{"compound": "Y2Lu2SO5", "space_group": "C2", "method": "DFT (PBE)", "conventional cell volume (Z = 2) [Å³]": 322.9}